Simulation summary

We ran HSE06 hybrid DFT on interstitial Mg (Mgᵢ) diffusion in zinc blende ZnS [#216] (doubly positive) and found that its Em (3D) is 0.94 eV.